DFT results

r²SCAN+rVV10 run on Fm-3m Co2FeAl(110) on Pnma PbBi2S4(001) (remark: this method failed a lab check: work of separation) finished: work of separation = 1.91 J/m2
r²SCAN+rVV10 run on Pnma CaSnO3(001) on P-4m2 AlInAs2(100) [zincblende (110)] finished: work of separation = 2.08 J/m2, minimum interfacial distance = 1.81 Å, interfacial dipole shift = -1.30 eV